DFT results

Calculations on CsCaICl2 (P4/mmm, tetragonal) with r2SCAN+rVV10 yield an absolute value of eQV_zz/h at the calcium nucleus of 2.01 MHz, a maximum calcium nuclear quadrupole resonance (NQR) frequency of 0.431 MHz, an electric field gradient V_zz at I of 11.1 ×10²¹ V/m², an EFG asymmetry parameter η at the I site of 0.00, an absolute value of eQV_zz/h at the iodine nucleus of 185 MHz and a maximum iodine nuclear quadrupole resonance (NQR) frequency of 55.5 MHz.
Calculations on the (2 0 1) face of ScPtGa intermetallic (Pnma, orthorhombic) with DFT-r2SCAN yield a work function Φ of 3.76 eV.
Calculations on the sodium magnesium aluminum sulfide NaMg2AlS4 (I-42m, tetragonal) ((100) in-plane biaxial strain of -2.4%) with DFT-PBEsol (remark: without LO-TO splitting) yield a highest Γ-point phonon frequency of 452 1/cm.
With DFT-HSE06, we obtain for CaMnSb3 (Pbcm) a calculated energy gap of 0.00 eV.